DFT results

BiSr3As [Pmmn, no. 59], p-type conduction | HSE06 + SOC | peak τ-scaled power factor σS²/τ at 300 K: 4.4 ×10¹⁰ W/(m K² s) | peak τ-scaled power factor σS²/τ at 600 K: 8.9 ×10¹⁰ W/(m K² s) | peak τ-scaled power factor σS²/τ at 900 K: 15 ×10¹⁰ W/(m K² s)
ScYTe3 [P2_1/m, no. 11] | r²SCAN+rVV10 | convex hull distance ΔE_hull: 42 meV atom⁻¹ | atomization energy per atom: 4.73 eV atom⁻¹ | mass per unit volume: 5.28 g/cc | formation enthalpy with spin-orbit coupling: -1.512 eV atom⁻¹
rutile MgF2 [P42/mnm] | diffusion Monte Carlo on cohesion (with LDA's fixed nodes) | atomisation energy per atom calculated with diffusion QMC: 4.95 eV atom⁻¹ [measured: cohesive energy = 4.91 eV per atom (heats of formation)]
GaSe [C2/m, no. 12], F at the Se position, most favourable growth environment for this defect, position 4i, (x, y, z) = (0.34, 0, 0.94) | r²SCAN+rVV10 with HSE06 band edges (remark: further charges may be stable) | defect formation energy with EF halfway between the VBM and CBM: 1.67 eV
Co2TaHfH6 [Amm2, no. 38] | DFT-r2SCAN | magnitude of e²qQ/h at the Ta site: 280 MHz | highest nuclear quadrupole resonance frequency of tantalum: 59.6 MHz
Fe3OF5 [C2/m, no. 12] | r²SCAN+U | elastic tensor component C46: 15.6 GPa
calcite-type GaBO3 [R-3c, no. 167], p-type conduction | r²SCAN + SOC | thermopower at 600 K for a doping level of 1e+18 cm⁻³: 874 uV/K | thermopower at 600 K for a doping level of 1e+19 cm⁻³: 676 uV/K | thermopower at 600 K for a doping level of 1e+20 cm⁻³: 478 uV/K | thermopower at 600 K for a doping level of 1e+21 cm⁻³: 281 uV/K
CsPb(BF4)3 [Cm] | DFT-r2SCAN | electron DOS effective mass: 6.9 m0 | effective density of states in the conduction band at 300 K: 4.5e+20 cm⁻³ | splitting between the lowest and second-lowest conduction bands: 0.08 eV | effective hole mass: 15 m0 | DOS effective mass m*_DOS (holes): 18 m0 | effective valence band density of states (300 K): 1.9e+21 cm⁻³
Zn4Au5Ni [P4/mmm, no. 123] | DFT-r2SCAN | Ni-3d N(EF) per eV per Ni atom: 1.07 | Au-5d N(EF) per eV per Au atom: 0.066 | Zn-3d N(EF) per eV per Zn atom: 0.005
CuInTe2 [Pmc21] | r²SCAN+rVV10 | mass per unit volume: 6.04 g/cc | energy above the lowest-energy combination of other phases: 10 meV atom⁻¹ | atomization energy per atom: 3.27 eV atom⁻¹ [measured: CuInTe2 (I-42d): cohesive energy = 2.78 eV per atom (mass spectrometry); CuInTe2 (chalcopyrite, I-42d): density = 6.1 g/cm³]
ScPt3(111)/trigonal SiO2(10-10) stack | r²SCAN+rVV10 | shortest interatomic distance across the interface: 1.92 Å
Ni2AlSi [P4/mmm] | DFT-r2SCAN | reflectance (λ = 450 nm): 52 % | reflectance (λ = 550 nm): 52 % | reflectance (λ = 633 nm): 52 % | reflectance (λ = 650 nm): 52 %
C10H18Cl3EuN2O5 [P-1, no. 2] | r²SCAN+rVV10 | magnetic moment: 0.2 μB/atom
(511) VRbCl6 surface [C2/c, no. 15] | r²SCAN+rVV10 | γ_surf: 0.3 J m⁻²
NiLiN [P-6m2, no. 187], double counting: fixed, bands: pbesol, kelvin: 600 | PBEsol+DMFT at 600 K with a fixed double counting | magnetic-ion contribution to the states at the poorer edge of the DMFT gap (0 if there is no gap or a wide band sets it): 0.00 %
NiTi3 [Pm-3n, no. 223] | DFT-r2SCAN | B0: 139 GPa
ZnSe0.625S0.375/Al0.875Ga0.125P0.6875Sb0.3125 heterojunction (substrate: Ge(110)) | HSE06 + SOC (remark: this method failed a lab check: barrier for electrons) | conduction band offset of the second layer with respect to the first layer: 0.114 eV
a-Si4N2O5, antisite N on the O site | DFT-HSE06 (remark: this method missed its lab check in oxides; a learned potential made the glass; HSE06 spreads holes too much in silica) | spread (1σ) across sites of the vertical defect level above Ev for charge +1 to 0: 0.41 eV | spread (1σ) across sites of the vertical defect level above Ev for charge 0 to -1: 0.40 eV | spread (1σ) across sites of the vertical defect level above Ev for charge -1 to 0: 0.40 eV
IrMg2Si [P6_3/mmc, no. 194] | DFT-r2SCAN | mean atoms-in-molecules (AIM) basin volume for Mg: 6.1 Å^3 | mean atoms-in-molecules (AIM) basin volume for Ir: 37.0 Å^3 | mean atoms-in-molecules (AIM) basin volume for Si: 17.2 Å^3
ZnAu5La6 [Immm, no. 71] | DFT-r2SCAN | λ at the reflectance dip: 740 nm | reflectance at the local minimum of the reflection spectrum: 57 %
GaMgSc2 [Fm-3m, no. 225] | DFT-r2SCAN | cell volume per atom: 20 Å³ per atom
BiTeO4 [C2, no. 5], N at the O position, Wyckoff position 4c at (0.1, 0.3, 0.36) | r²SCAN with HSE06 band edges | number of unpaired electrons (q = +1): 2 | number of unpaired electrons (q = 0): 1 | number of unpaired electrons (q = -1): 0.00
Ho3LiGe2O8F2 [C2/c, no. 15], Cl at the O position, Wyckoff site 8f, x = 0.16, y = 0.43, z = 0.37 | r²SCAN with HSE06 band edges | ZPL position for hole capture by a center of charge -1: 3.87 eV | Franck–Condon shift for hole capture at charge -1: 1.57 eV | average phonon energy ⟨ħω⟩ for hole trapping at a defect of charge -1: 49 meV | lower bound on the Huang–Rhys factor S for hole capture in charge state -1: 32.2 | classical hole capture barrier from the configuration coordinate diagram (initial charge -1): 0.84 eV | emission peak energy for radiative hole capture in charge state -1: 2.30 eV
AlB2-type Ga2Ba | DFT-r2SCAN | plasma energy ħω_p: 2.9 eV | r.m.s. band velocity at the Fermi level: 0.39 ×10⁶ m/s | N_↑(EF) + N_↓(EF): 0.62 per eV per atom | λe-ph: 0.50 | transport EPC parameter: 0.63 | energy below which phonons contribute 50% of the transport coupling constant λtr: 11 meV
ZnCuHf4 [P4/mmm, no. 123] | DFT-PBEsol (remark: without LO-TO splitting) | highest-frequency Γ mode without LO–TO splitting: 173 cm^-1
TlCs4I5 [I4, no. 79] | DFT-HSE06 | calculated minimum direct band gap: 4.30 eV | calculated SOC-corrected band gap: 3.84 eV | calculated Eg^dir (with SOC): 3.84 eV
Rh3BaSi2 [P6/mmm, no. 191] | DFT-r2SCAN | free-carrier plasma energy without interband screening: 4.28 eV | unscreened plasma energy (minimum over polarisation directions): 2.37 eV | lowest volume plasmon energy Ep: 12.07 eV | quasi-static Q_LSPR (−ε1/ε2) at 633 nm: 0.18 | absorptance averaged over the solar spectrum in the opaque limit: 43 % | VLT (10 nm film): 29 %
NiSi64 [P-43m] | DFT-r2SCAN | dE_g/dP: -6.7 meV/GPa | calculated hydrostatic deformation potential of the gap (dE_g/dlnV): 0.65 eV | K: 98.0 GPa
IrCr2N [R3m, no. 160] | DFT-r2SCAN | N(EF) including spin-orbit coupling: 0.48 per eV per atom | E_coh (SOC): 4.98 eV atom⁻¹
Ru6NbHf5 [Immm, no. 71] | DFT-r2SCAN | ε″ (interband, 3 eV): 21 | ε″ (interband, 5 eV): 15
GaCuSc [P-6m2, no. 187] | DFT-r2SCAN | density of states at the Fermi energy: 0.45 per eV per atom
Al2Ba3As4 [Pnma, no. 62], evaluated at temperature T = 600 K | r²SCAN+rVV10 | Λ_median of heat-carrying phonons: 19 nm | median phonon group velocity (heat-carrying modes): 2.1 km s⁻¹ | median relaxation time of heat-carrying phonons: 7.8 ps